- CSi$_{3}$ [P3]: MACE-MPA-0 (machine-learned potential) unit-cell volume 179.6 Å³, number of atoms in the cell 12
- Ga$_{2}$Hg$_{3}$O$_{6}$ [R-3c]: DFT (r2SCAN) unit-cell volume (hexagonal axes) 1138 Å³, number of atoms in the cell 66
- SrMg3La2 [P4/mmm]: DFT (PBEsol) unit cell volume 189.2 Å³, number of formula units Z 1
- CaZrIr [P4/nmm]: DFT (r2SCAN) volume of the unit cell (6 atoms) 148.1 Å³